crystal; space group; theory; remark; enthalpy of formation [eV/atom]
CuMgGeVO6; P-1, no. 2; r2SCAN+U; -; -2.04
Ba3Sr2Ti5O15; C2/m; optB86b-vdW; -; -3.37
HfSe2; R-3m, no. 166; r2SCAN+rVV10; -; -1.54
Mg4IrAuSn2; P-6m2, no. 187; LAK; doubtful: it includes the strain energy of another functional's geometry; -0.30
LuYTl2Te3S; Pm, no. 6; r2SCAN; -; -1.33
MnSc2AlO6; P-6m2, no. 187; r2SCAN+U; -; -3.29
Zn4ScGaO7; P63/mmc, no. 194; PBEsol; -; -1.99
Sc6RhAg5; Cmmm, no. 65; r2SCAN; -; -0.39
Y4NiAu3; Pmm2, no. 25; r2SCAN; -; -0.80
CuSiAsS; R3m; PET-OMAD-S (machine-learned potential); -; -0.30
ordered Zr0.75Ti0.25N; Pm-3m, no. 221; r2SCAN; -; -1.89
Ca2PtO4; Cmmm; PBEsol; -; -2.11